Calculated properties

| Formula | Symmetry | Case | Functional | Result |
|---|---|---|---|---|
| Pb3MgS2Se2 | R-3m | - | DFT-PBEsol | lowest zone-center optical phonon frequency (negative if imaginary) 40.73 cm-1; average lattice thermal conductivity at room temperature 0.932 W/m-K; in-plane (⊥ c) lattice thermal conductivity at room temperature 0.884 W/m-K; lattice contribution to the c-axis thermal conductivity at room temperature 1.028 W/m-K; isotropic average of the lattice thermal conductivity tensor at room temperature in the absence of isotopic disorder 0.934 W/m-K |
| BiBa2KO5 | #71 | -3% isotropic strain within the (010) plane | DFT-r2SCAN | lowest zone-center optical phonon frequency (negative if imaginary) -37.31 cm-1; average electronic part of the relative permittivity 3.885; isotropically averaged refractive index n(λ → ∞) 1.971 |
| InAl5As6 | #162 | - | DFT-r2SCAN | lowest zone-center optical phonon frequency (negative if imaginary) 47.09 cm-1 |
| ε-tricobalt nitride | - | uniaxial ε_[0001] = +1.5%, ε⊥ = 0 | MACE-MPA-0 (machine-learned potential) | lowest zone-center optical phonon frequency (negative if imaginary) 106.6 cm-1 |
| FeMn2Ge | #216 | - | PET-OMat-S (machine-learned potential) | lowest zone-center optical phonon frequency (negative if imaginary) 219.9 cm-1 |
| ScY2MgP | #123 | - | DFT-r2SCAN | lowest zone-center optical phonon frequency (negative if imaginary) 86.04 cm-1 |
| carbon bisulfide | #64 | at 6 GPa | PET-OMAD-S+D3(BJ) (machine-learned potential) | lowest zone-center optical phonon frequency (negative if imaginary) 75.04 cm-1 |
| W4Nb2TaTi | #12 | - | DFT-PBEsol | lowest zone-center optical phonon frequency (negative if imaginary) 133.1 cm-1; e-ph coupling constant 0.574; electron mean free path at room temperature 5.608 nm |
| InPd5 | #187 | - | DFT-PBEsol | lowest zone-center optical phonon frequency (negative if imaginary) 45.28 cm-1; ρab (phonon-limited, 300 K) 24.34 μΩ cm; c-axis electron-phonon resistivity at room temperature 49.40 μΩ cm; e-ph coupling constant 0.391; electron mean free path at room temperature 5.416 nm |
| HfZr3Br8 | R3m | - | HSE06+D3 | lowest zone-center optical phonon frequency (negative if imaginary) 96.90 cm-1 |
| PdNi2AgSn2 | Cmmm | +2.4% biaxial strain in the (100) plane | BEEF-vdW | lowest zone-center optical phonon frequency (negative if imaginary) 18.98 cm-1 |
| Sr2AuAs | Fm-3m | - | DFT-PBEsol | lowest zone-center optical phonon frequency (negative if imaginary) 62.55 cm-1 |
| Ba2BiSb2 | Immm | - | DFT-PBEsol | lowest zone-center optical phonon frequency (negative if imaginary) 47.51 cm-1 |
| Cu5TiSb | #123 | - | PET-OMat-S (machine-learned potential) | lowest zone-center optical phonon frequency (negative if imaginary) 77.29 cm-1 |
| ScAgSe2 | R3m | +3% uniaxial strain along [0001] | DFT-r2SCAN | lowest zone-center optical phonon frequency (negative if imaginary) 42.53 cm-1; average electronic part of the relative permittivity 8.431; isotropically averaged refractive index n(λ → ∞) 2.904 |
| mercury(II) telluride | #154 | +3.6% shear, axes [11-20] and [0001] | optB88-vdW | lowest zone-center optical phonon frequency (negative if imaginary) 22.47 cm-1 |
| SnHf2S4Se2 | #164 | - | MACE-MPA-0+D3(BJ) (machine-learned potential) | lowest zone-center optical phonon frequency (negative if imaginary) 17.14 cm-1 |
| ordered Al0.75Ga0.25P0.25As0.25Sb0.5 | #38 | - | PET-OMAD-S (machine-learned potential) | lowest zone-center optical phonon frequency (negative if imaginary) 53.16 cm-1 |
| Pb4SnSe4Te | #160 | - | rVV10 | lowest zone-center optical phonon frequency (negative if imaginary) 30.49 cm-1 |
| PtNiF6 | #148 | - | DFT-PBEsol | lowest zone-center optical phonon frequency (negative if imaginary) 150.2 cm-1 |
| Y2Se3 | C2/m | +3% biaxial strain in the (001) plane | PET-OMat-S (machine-learned potential) | lowest zone-center optical phonon frequency (negative if imaginary) 65.23 cm-1 |
| Zn2Ni2NbTi | #164 | +1% [1-100] uniaxial strain | PET-OMat-S (machine-learned potential) | lowest zone-center optical phonon frequency (negative if imaginary) 89.93 cm-1 |
| As2Se3 | P-3m1 | +0.8% biaxial strain in the (0001) plane | HSE06+D3 | lowest zone-center optical phonon frequency (negative if imaginary) -29.70 cm-1 |
| γ-H4NBr | - | +1.5% [100] uniaxial strain | r2SCAN+D3(BJ) | lowest zone-center optical phonon frequency (negative if imaginary) 72.08 cm-1 |
| Be2Cd3S4Se | #160 | - | MACE-MPA-0 (machine-learned potential) | lowest zone-center optical phonon frequency (negative if imaginary) 21.25 cm-1 |
| Pb2SeTe | P4/nmm | +1.6% biaxial strain in the (001) plane | HISS | lowest zone-center optical phonon frequency (negative if imaginary) -59.78 cm-1 |
| PbSi2CGe2 | #156 | +3% isotropic strain within the (11-20) plane | DFT-PBEsol | lowest zone-center optical phonon frequency (negative if imaginary) 57.60 cm-1 |
| Al5Ru3 | #25 | - | PET-MAD-S 1.6 (machine-learned potential) | lowest zone-center optical phonon frequency (negative if imaginary) 54.10 cm-1 |
| trifluorophosphine sulfide | #31 | - | r2SCAN+D3(BJ) | lowest zone-center optical phonon frequency (negative if imaginary) 45.10 cm-1 |
| vacancy-ordered double perovskite cesium titanium(IV) chloride | - | - | DFT-PBEsol | lowest zone-center optical phonon frequency (negative if imaginary) 49.26 cm-1 |
| WRu2Ge | P4/mmm | - | DFT-PBEsol | lowest zone-center optical phonon frequency (negative if imaginary) 111.7 cm-1 |
| AuIn2 | Fm-3m | +1.5% uniaxial strain along [110] | DFT-r2SCAN | lowest zone-center optical phonon frequency (negative if imaginary) 111.2 cm-1 |